DFT results

compound; symmetry; method; remark; result
In2SeS; Pmn21; DFT-PBE; -; "unit cell volume 219.3 Å³; number of formula units Z 2; volume per atom 27.41 Å³"
Co4CuGa5; P4/mmm; DFT-PBEsol; -; unit cell volume (10 atoms) 117.7 Å³
AgBiPI; R3m; DFT (r2SCAN); -; "unit-cell volume (hexagonal axes) 328.5 Å³; number of atoms in the cell 12"
BaCaTi2O6; P4/mmm; DFT-PBEsol; -; "unit cell volume 119.5 Å³; number of formula units Z 1"
Fe3O3Br2; Immm; r2SCAN+rVV10; -; unit cell volume (16 atoms) 254.7 Å³
TiRuIr6; P4/mmm; hybrid DFT (HSE06); -; unit cell volume (Z = 1) 111.8 Å³
HgTl4P4Te; R3m; r2SCANh+SOC; -; unit cell volume (hexagonal axes, Z = 3) 850.8 Å³
Ba2GaSn3H; P3m1; DFT (r2SCAN); -; "conventional cell volume 205.1 Å³; number of atoms in the cell 7"
Fe2PtPd; Pmmm; SevenNet-0 (machine-learned potential); -; "volume of the unit cell 55.30 Å³; number of formula units Z 1"
CaSb2O4; P42/mbc; r2SCAN+rVV10; -; unit cell volume (Z = 4) 511.8 Å³
Li2Er2B2SeO10; P21/c; DFT (r2SCAN); -; conventional cell volume (34 atoms) 359.7 Å³
CaCu3Mn2Ru2O12; Pn-3; DFT (r2SCAN); -; unit cell volume (40 atoms) 392.0 Å³
RbGeTaSe5; P-1; r2SCAN+rVV10; -; "unit cell volume 446.7 Å³; number of formula units Z 2"
In3AlF6; Immm; DFT (r2SCAN); -; unit-cell volume (20 atoms) 356.0 Å³
RuPtP; F-43m; hybrid DFT (HSE06); -; "volume of the conventional unit cell 170.1 Å³; number of formula units Z 4"
VNi2Al; Fm-3m; DFT-PBEsol; -; cell volume V (Z = 4) 188.3 Å³
orthorhombic LaFeO3; -; DFT-PBE; not the ground state; "conventional cell volume 237.1 Å³; number of atoms in the cell 20"
ZnIn2SeS3; P2/m; r2SCAN+rVV10; -; "unit cell volume 332.5 Å³; number of atoms in the cell 14"
AlPS3Se; P1; vdW-DF3-opt2; -; "unit cell volume (Z = 1) 137.3 Å³; volume per atom 22.89 Å³"
Rb2AsAgCl6; Fm-3m; TM; -; "volume of the conventional unit cell 1071 Å³; number of atoms in the cell 40"
HfZr3C2N2; Pmmm; PET-MAD-S 1.6 (machine-learned potential); -; "cell volume 99.64 Å³; number of formula units Z 1"
Na2ScInBr6; R3; PET-MAD-S 1.6 (machine-learned potential); -; "cell volume V (hexagonal axes) 950.3 Å³; number of formula units Z 3"
NaCu3Ru4O12; Im-3; DFT (r2SCAN); -; "unit cell volume (40 atoms) 402.0 Å³; volume per atom 10.05 Å³"
15R-SiC; -; GFN1-xTB (tight binding); -; "conventional cell volume (hexagonal axes) 338.7 Å³; number of atoms in the cell 30"
Lu4S5O3; Cm; DFT (r2SCAN); -; "cell volume V 451.5 Å³; number of formula units Z 2"
KAgH3; I4/mmm; PET-OMat-S (machine-learned potential); -; volume of the conventional unit cell (20 atoms) 283.0 Å³
Hg2GeBi4; R-3m; r2SCAN+rVV10; -; conventional cell volume (hexagonal axes, Z = 12) 2624 Å³
YNiO3; Pnma; PBE+U; -; "volume of the conventional unit cell 219.0 Å³; number of atoms in the cell 20; volume per atom 10.95 Å³"
EuPb2As2; P-3m1; r2SCAN+rVV10; -; "cell volume V 149.1 Å³; number of atoms in the cell 5; volume per atom 29.83 Å³"
Cs3PoF; Pm-3m; DFT (LDA); -; "conventional cell volume 178.9 Å³; number of atoms in the cell 5"
TiNiSi-type TiPtGe; -; DFT (r2SCAN); -; conventional cell volume (12 atoms) 186.8 Å³
Mo2WAl; P4/mmm; OFR2; -; unit cell volume (4 atoms) 61.26 Å³